formula; symmetry; functional; remark; result
CrTa4Se4; Pbam; r²SCAN+rVV10; -; "elastic constant (C11) 36.9 GPa; elastic constant (C12) 10.7 GPa; elastic constant (C13) 19.3 GPa; elastic constant (C22) 36.3 GPa; elastic constant (C23) 11.0 GPa; elastic constant (C33) 294 GPa"
cubic RhPtCuGa intermetallic; F-43m; r2SCAN; -; "elastic constant (C11) 269 GPa; elastic constant (C12) 190 GPa; elastic constant (C44) 105 GPa"
orthorhombic Y2Fe2In intermetallic; Cmmm; r2SCAN; -; "elastic constant (C11) 103 GPa; elastic constant (C12) 58.8 GPa; elastic constant (C13) 54.6 GPa; elastic constant (C22) 115 GPa; elastic constant (C23) 43.8 GPa; elastic constant (C33) 92.8 GPa"
rhombohedral CaMgP2Se6; R3; r²SCAN+rVV10 and r²SCAN; -; "elastic constant (C11) 79.4 GPa; elastic constant (C12) 24.3 GPa; elastic constant (C13) 7.4 GPa; elastic constant (C33) 26.4 GPa; elastic constant (C44) 8.4 GPa; elastic constant (C14) -0.6 GPa"
hexagonal gadolinium ruthenium boride (GdRu3B2); P6/mmm; r2SCAN; -; "elastic constant (C11) 356 GPa; elastic constant (C12) 200 GPa; elastic constant (C13) 141 GPa; elastic constant (C33) 389 GPa; elastic constant (C44) 113 GPa"
monoclinic BaFeO8P2; C2/m; r²SCAN+U; -; "elastic constant (C44) 31.7 GPa; elastic constant (C55) 33.5 GPa; elastic constant (C66) 38.4 GPa; elastic constant (C15) -24.0 GPa; elastic constant (C25) -8.8 GPa; elastic constant (C35) -11.1 GPa"
monoclinic copper aluminum sulfide (Cu3Al14S24); Cm; r2SCAN; -; "elastic constant (C44) 40.4 GPa; elastic constant (C55) 35.8 GPa; elastic constant (C66) 47.3 GPa; elastic constant (C15) 11.6 GPa; elastic constant (C25) -11.2 GPa; elastic constant (C35) -8.3 GPa"
orthorhombic F12GeTe2; Pnnm; r2SCAN; -; "elastic constant (C44) 8.2 GPa; elastic constant (C55) 2.6 GPa; elastic constant (C66) 14.3 GPa"
HfTe; Pnma; r2SCAN; -; "elastic constant (C11) 136 GPa; elastic constant (C12) 79.5 GPa; elastic constant (C13) 77.8 GPa; elastic constant (C22) 142 GPa; elastic constant (C23) 57.7 GPa; elastic constant (C33) 169 GPa"
monoclinic La3Zn3Al intermetallic; C2/m; r2SCAN; -; "elastic constant (C11) 82.0 GPa; elastic constant (C12) 39.6 GPa; elastic constant (C13) 26.6 GPa; elastic constant (C22) 87.0 GPa; elastic constant (C23) 21.9 GPa; elastic constant (C33) 86.9 GPa"
AgInSnTe4; I-4; r²SCAN+rVV10 and r²SCAN; -; "elastic constant (C11) 40.9 GPa; elastic constant (C12) 22.6 GPa; elastic constant (C13) 23.9 GPa; elastic constant (C33) 42.1 GPa; elastic constant (C44) 20.6 GPa; elastic constant (C66) 21.6 GPa"
tetragonal ScHf4Rh5 intermetallic; P4/mmm; r2SCAN; elastically unstable; "elastic constant (C11) 171 GPa; elastic constant (C12) 177 GPa; elastic constant (C13) 171 GPa; elastic constant (C33) 190 GPa; elastic constant (C44) 57.8 GPa; elastic constant (C66) 56.9 GPa"
cubic Nb6Ir7Al16 intermetallic; Fm-3m; r2SCAN; -; "elastic constant (C11) 297 GPa; elastic constant (C12) 136 GPa; elastic constant (C44) 116 GPa"
AgZn8; C2/m; r2SCAN; -; elastic constant (C46) -8.1 GPa
ErMnO3; P63cm; r²SCAN+U; -; "elastic constant (C11) 240 GPa; elastic constant (C12) 121 GPa; elastic constant (C13) 132 GPa; elastic constant (C33) 346 GPa; elastic constant (C44) 105 GPa"
triclinic C16H18O6; P-1; r²SCAN+rVV10; -; "elastic constant (C11) 16.6 GPa; elastic constant (C12) 8.5 GPa; elastic constant (C13) 15.5 GPa; elastic constant (C22) 23.8 GPa; elastic constant (C23) 11.0 GPa; elastic constant (C33) 22.2 GPa"
hexagonal vanadium iridium silicide (VIrSi); P-6m2; r2SCAN; -; "elastic constant (C11) 420 GPa; elastic constant (C12) 273 GPa; elastic constant (C13) 51.1 GPa; elastic constant (C33) 377 GPa; elastic constant (C44) 67.7 GPa"
Ni5SiSe2; I4/mmm; r²SCAN+rVV10; -; "elastic constant (C11) 189 GPa; elastic constant (C12) 41.2 GPa; elastic constant (C13) 29.8 GPa; elastic constant (C33) 66.8 GPa; elastic constant (C44) 33.6 GPa; elastic constant (C66) 80.8 GPa"
triclinic nickel cobalt oxide (NiCo5O12); P-1; r²SCAN+U+rVV10; -; "elastic constant (C44) 12.8 GPa; elastic constant (C55) 12.1 GPa; elastic constant (C66) 118 GPa; elastic constant (C14) 0.6 GPa; elastic constant (C15) 5.0 GPa; elastic constant (C16) -14.3 GPa"
orthorhombic CaCuS2SeY; Cmcm; r2SCAN; elastically unstable; "elastic constant (C11) 146 GPa; elastic constant (C12) 35.5 GPa; elastic constant (C13) 19.7 GPa; elastic constant (C22) 84.1 GPa; elastic constant (C23) 29.1 GPa; elastic constant (C33) 100 GPa"
orthorhombic niobium nickel silicide (NbNiSi); Pnma; r2SCAN; -; "elastic constant (C11) 371 GPa; elastic constant (C12) 164 GPa; elastic constant (C13) 123 GPa; elastic constant (C22) 329 GPa; elastic constant (C23) 179 GPa; elastic constant (C33) 362 GPa"
monoclinic Cd2O6TeTl2; C2/m; r2SCAN; -; "elastic constant (C11) 161 GPa; elastic constant (C12) 80.3 GPa; elastic constant (C13) 35.8 GPa; elastic constant (C22) 149 GPa; elastic constant (C23) 36.3 GPa; elastic constant (C33) 105 GPa"
monoclinic ordered Ca2In0.5Al0.5; C2/c; r2SCAN; -; "elastic constant (C44) 12.1 GPa; elastic constant (C55) 14.6 GPa; elastic constant (C66) 11.3 GPa; elastic constant (C15) 10.8 GPa; elastic constant (C25) 3.7 GPa; elastic constant (C35) 0.5 GPa"
triclinic magnesium niobium oxide (Mg2Nb2O7); P-1; r2SCAN; -; "elastic constant (C45) -6.5 GPa; elastic constant (C46) -3.7 GPa; elastic constant (C56) 9.5 GPa"
Mg2In3Sn3; Pmmm; r2SCAN; -; "elastic constant (C44) 4.3 GPa; elastic constant (C55) 19.8 GPa; elastic constant (C66) 4.7 GPa"
ZrCuSi; Pnma; r2SCAN; -; "elastic constant (C11) 260 GPa; elastic constant (C12) 99.4 GPa; elastic constant (C13) 91.9 GPa; elastic constant (C22) 262 GPa; elastic constant (C23) 126 GPa; elastic constant (C33) 248 GPa"
tetragonal barium silver zinc antimonide (Ba2AgZn3Sb4); P-4m2; r²SCAN+rVV10; -; "elastic constant (C11) 78.8 GPa; elastic constant (C12) 50.3 GPa; elastic constant (C13) 34.7 GPa; elastic constant (C33) 91.9 GPa; elastic constant (C44) 33.0 GPa; elastic constant (C66) 7.5 GPa"
orthorhombic barium yttrium silicide (BaYSi2); Cmcm; r2SCAN; -; "elastic constant (C44) 30.8 GPa; elastic constant (C55) 54.4 GPa; elastic constant (C66) 37.5 GPa"
monoclinic La3Co2Sn4 intermetallic; C2/m; r2SCAN; -; "elastic constant (C11) 93.8 GPa; elastic constant (C12) 60.5 GPa; elastic constant (C13) 32.1 GPa; elastic constant (C22) 135 GPa; elastic constant (C23) 27.6 GPa; elastic constant (C33) 137 GPa"
monoclinic cerium zirconium fluoride (CeZrF7); P2_1; r²SCAN+U and HSE06; -; "elastic constant (C44) 18.1 GPa; elastic constant (C55) 18.3 GPa; elastic constant (C66) 64.8 GPa; elastic constant (C15) 5.1 GPa; elastic constant (C25) 8.3 GPa; elastic constant (C35) -7.3 GPa"
orthorhombic Fe6GaAl5 intermetallic; Cmmm; r2SCAN; -; "elastic constant (C44) 96.1 GPa; elastic constant (C55) 95.8 GPa; elastic constant (C66) 174 GPa"
Sr2Cu3InGe4; P-4m2; r2SCAN; -; "elastic constant (C11) 117 GPa; elastic constant (C12) 37.6 GPa; elastic constant (C13) 58.3 GPa; elastic constant (C33) 118 GPa; elastic constant (C44) 45.2 GPa; elastic constant (C66) 37.8 GPa"